LaSb3O9 in Cmcm, W on Sb's site, site 8f at 0 0.38 0.59; DD-RSH-CAM (remark: further charges may be stable); (+1/0) charge transition level above the VBM 4.29 eV
I4LiNaTl2 in P2/m; r²SCAN+rVV10 shifted to the HSE06 gap; lowest photon energy with direct absorption coefficient α_dir ≥ 1 μm⁻¹ 3.76 eV; calculated offset of the absorption onset above the band gap 0.97 eV; lowest photon energy with direct absorption coefficient α_dir ≥ 10 μm⁻¹ 4.05 eV; α_direct at λ = 589 nm 0.00 per μm; theoretical maximum power conversion efficiency of a 0.5 μm thick solar cell from direct absorption 0.7 %
BaSn4Zn in Cmcm; r2SCAN; unscreened intraband plasma energy 3.58 eV; minimum unscreened plasma energy over polarizations 2.04 eV; ħω of the lowest plasmon 11.83 eV; plasmonic quality factor −ε1/ε2 at 633 nm 0.12; solar absorptance at zero transmittance 38 %; visible light transmission (VLT) through a 10 nm film 21 %
AgAuBa4O6 in Cmcm; r2SCAN; mean on-site interatomic force constant (IFC) for Ag 145 N/m; mean on-site interatomic force constant (IFC) for Ba 100 N/m; mean on-site interatomic force constant (IFC) for Au 440 N/m; mean on-site interatomic force constant (IFC) for O 122 N/m
BeCaP in P63/mmc; G₀W₀@r²SCAN; G0W0 electron lifetime at 2 eV 3.9 fs; electron IMFP at 2 eV (G0W0) 2.2 nm; electron IMFP at 5 eV (G0W0) 0.7 nm
Ga10SnZn2 in Fmmm; r2SCAN; mean Bader charge on zinc atoms 0.01 e; mean Bader charge on gallium atoms -0.02 e; mean Bader charge on tin atoms 0.14 e
BrCl5Ru2 in Amm2, Se_Cl (site 1 of 3), site fraction 1/20; HSE06+D3(BJ) (remark: doubtful: it includes the strain energy of another functional's geometry); substitution energy E_sub 0.97 eV
F6GeMn in P-1; r2SCAN; E_f -2.79 eV/atom
Ca2SiSe4 in Pnma, interstitial Ca; r²SCAN+rVV10 with HSE06 band edges (remark: further charges may be stable); (+2/0) charge transition level above the VBM 2.45 eV; (+2/0) charge transition level below the CBM 1.00 eV
SSeSi4Te2Zr4 in Ama2; PBEsol; electronic density of states near the Fermi level (within about 0.4 eV) 0.194 states/eV per atom; total-energy difference E − E(ordered I4mm) 2.201 meV per atom
KLuPo2 in P63/mmc; HSE06; calculated energy band gap 1.83 eV
Ba2Ir3O12Sb in C2; r2SCAN; hull distance 72 meV per atom; cohesive energy (E_coh) 4.97 eV/atom; crystallographic density Dx 7.59 g/cm³; SOC-corrected formation energy -1.537 eV/atom
Mg2PtSi in P63/mmc; PBEsol + spin-orbit coupling; Drude plasma frequency 4.3 eV; vF,rms 0.74 ×10⁶ m/s; logarithmic average phonon frequency ω_log 17 meV; Allen–Dynes root-mean-square phonon frequency ω2 23 meV; product λ⟨ω²⟩ of electron-phonon coupling strength and mean-square phonon energy 150 meV²; energy below which phonons contribute 50% of the EPC constant λ 15 meV
Ca2LaY in P4mm; PET-OMat-S (machine-learned potential); lowest zone-center optical phonon frequency (negative if imaginary) 73.99 cm⁻¹
Hg2In2Na in I4/mmm; r2SCAN; total magnetic moment per atom 0.00 μ_B/atom
YPt4Ga in Cmcm; r2SCAN; unscreened intraband plasma energy 3.63 eV; minimum unscreened plasma energy over polarizations 2.21 eV; ħω of the lowest plasmon 13.05 eV; plasmonic quality factor −ε1/ε2 at 633 nm 0.11; solar absorptance at zero transmittance 38 %; visible light transmission (VLT) through a 10 nm film 18 %